Calculated properties

Formula  Symmetry  Theory  Remark  Result
Al$_{5}$CoMoTi  P4/mmm  RPBE  -  unit-cell volume 119.5 Å³; number of atoms in the cell 8
NiZnSe2  R-3m  r2SCAN  -  volume of the conventional unit cell (hexagonal axes, Z = 3) 203.2 Å³
Y2Si2B  Amm2  r2SCAN  -  volume of the unit cell (Z = 4) 354.4 Å³
Ca4CoCuAg2N2  I4/mmm  r2SCAN  -  unit-cell volume (Z = 2) 369.8 Å³
NbP$_{2}$  C2/m  AM05  -  cell volume V (12 atoms) 185.8 Å³; volume per atom 15.49 Å³
C$_{8}$H$_{8}$O$_{2}$  P$\bar{1}$  r2SCAN+rVV10  -  cell volume 318.2 Å³; number of formula units Z 2
Na5Ca7Co4N12  Pm  r2SCAN  -  unit cell volume (28 atoms) 416.9 Å³
B1 AlN  -  PET-OMAD-S (machine-learned potential)  -  cell volume V 66.28 Å³; number of atoms in the cell 8
Al$_{2}$GaN$_{4}$Sc  P$\bar{4}$2m  PBEsol  -  unit-cell volume 92.87 Å³; number of formula units Z 1; volume per atom 11.61 Å³
Li3ClF2  Immm  r2SCAN  -  cell volume 133.8 Å³; number of atoms in the cell 12
CsCu2BiCl6  R-3  PBEsol  -  volume of the unit cell (hexagonal axes) 969.3 Å³; number of formula units Z 3
CSi  R$\bar{3}$m  AM05  -  cell volume V (hexagonal axes) 132.4 Å³; number of formula units Z 6; volume per atom 11.04 Å³
In3BP4  Pmmm  RPBE  doubtful: it relaxed to a cell whose proportions differ from the given one's by over 8%  volume of the conventional unit cell 177.7 Å³; number of formula units Z 1; volume per atom 22.22 Å³
MoNb$_{3}$W$_{4}$  P4/mmm  PET-OMat-S (machine-learned potential)  -  unit cell volume (Z = 1) 134.6 Å³
F$_{6}$Li$_{3}$U  P4/nmm  r2SCAN+U  -  cell volume 223.2 Å³; number of atoms in the cell 20
NiSb2  Pnnm  MACE-MPA-0 (machine-learned potential)  -  unit cell volume 129.7 Å³; number of formula units Z 2
K2Ni12As7  P-6  r2SCAN  -  unit cell volume (Z = 1) 295.1 Å³
Ga$_{2}$HfPd$_{9}$  P4/mmm  LDA  -  unit cell volume (Z = 1) 172.7 Å³
Al$_{2}$AsIn$_{2}$PSb$_{2}$  Amm2  MACE-MPA-0 (machine-learned potential)  -  unit-cell volume 456.3 Å³; number of formula units Z 2; volume per atom 28.52 Å³
C$_{2}$Sn$_{2}$Zr$_{3}$  P$\bar{3}$m1  r2SCAN  -  cell volume 125.3 Å³; number of atoms in the cell 7
AlC$_{4}$SiTi$_{6}$  P$\bar{6}$m2  PBEsol  -  volume of the conventional unit cell (12 atoms) 145.0 Å³
Cs$_{3}$CuO$_{3}$  C2/m  r2SCAN+U  -  volume of the unit cell (28 atoms) 632.5 Å³
Al$_{2}$MgSe$_{4}$  I$\bar{4}$2m  r2SCAN+rVV10  -  conventional cell volume (14 atoms) 348.0 Å³; volume per atom 24.86 Å³
Al$_{13}$Pd$_{7}$  Pm  r2SCAN  -  volume of the conventional unit cell (20 atoms) 322.6 Å³